Ir$_2$NiTa (space group P4/mmm) / r2SCAN with spin–orbit coupling / spin magnetisation: 0.14 T
VLiCs$_2$F$_6$ (space group C2/m) / r2SCAN with spin–orbit coupling / spin magnetisation: 0.14 T
CoHf$_2$As$_2$ (space group P6$_3$/mmc) / r2SCAN with spin–orbit coupling / spin magnetisation: 0.12 T
RhNiCo$_6$ (space group Amm2) / r2SCAN with spin–orbit coupling / spin magnetisation: 1.70 T
Au$_5$Pd$_5$Ni$_2$ (space group C2/m) / r2SCAN with spin–orbit coupling / spin magnetisation: 0.15 T
Ni$_{17}$ScLa (space group R3m) / r2SCAN with spin–orbit coupling / spin magnetisation: 0.45 T
Fe$_4$CrTa$_5$ (space group P4/mmm) / r2SCAN with spin–orbit coupling / spin magnetisation: 0.26 T
Cr$_3$Se$_2$S$_2$ (space group C2/m) / r2SCAN with spin–orbit coupling / spin magnetisation: 0.90 T
PtPdNi$_2$Mn (space group P2$_1$/m) / r2SCAN with spin–orbit coupling / spin magnetisation: 1.08 T
Rh$_3$Ni$_2$ (space group C2/m) / r2SCAN with spin–orbit coupling / spin magnetisation: 0.63 T
Mn2FeC (space group P21/c) / r2SCAN with spin–orbit coupling / spin magnetisation: 0.57 T
ordered CoAs$_{0.25}$P$_{0.75}$ (space group Pm) / r2SCAN with spin–orbit coupling / spin magnetisation: 0.15 T
francisite-type BiCu$_3$O$_8$Se$_2$Br / r2SCAN with spin–orbit coupling / spin magnetisation: 0.16 T
K3MnSc3Te8 (space group R-3m) / r2SCAN with spin–orbit coupling / spin magnetisation: 0.08 T
Al$_6$Ir$_5$Co (space group Cmmm) / r2SCAN with spin–orbit coupling / spin magnetisation: 0.06 T
Zn$_4$Ni$_{15}$Cr (space group P4/mmm) / r2SCAN with spin–orbit coupling / spin magnetisation: 0.21 T
AlCr$_2$Si$_3$ (space group P4mm) / r2SCAN with spin–orbit coupling / spin magnetisation: 0.16 T
Fe$_2$Ta$_4$N (space group Fd$\bar{3}$m) / r2SCAN with spin–orbit coupling / spin magnetisation: 0.53 T
Ti<sub>2</sub>CrCu (space group #123) / r2SCAN with spin–orbit coupling / spin magnetisation: 0.18 T
MnCoP6 (space group C2/m) / r2SCAN with spin–orbit coupling / spin magnetisation: 0.19 T